cubic K₂TaWO₆ [Fm3̄m]; r²SCAN+U; electric field gradient Vzz at O 3.37 ×10²¹ V/m²; O-site field-gradient asymmetry parameter 0.00; size of the O NMR quadrupolar coupling CQ 2.08 MHz; max. NQR freq. (O) 0.625 MHz